With r²SCAN+U, we obtain for Cu₂SrO₃ [Cmmm] a free path beyond which half of the heat is carried at 300 K by the Boltzmann equation in r2SCAN+U of 18.5 nm and a share of the heat-carrying phonons' scattering that is by four-phonon collisions at 300 K by the Boltzmann equation in r2SCAN+U of 7.0 %.

With r²SCAN+U, we obtain for V₃Ca₂O₈ [C2/m] a free path beyond which half of the heat is carried at 300 K by the Boltzmann equation in r2SCAN+U of 32.1 nm, a share of the heat-carrying phonons' scattering that is by four-phonon collisions at 300 K by the Boltzmann equation in r2SCAN+U of 4.6 % and a share of the lattice thermal conductivity in r2SCAN+U at 300 K that is left in grains of 50 nm of 61.3 %.